Q: What does LDA give for K2MoOBr5 (I4mm, #107)?
A: The highest spin moment of any atom is 0.813 μ_B.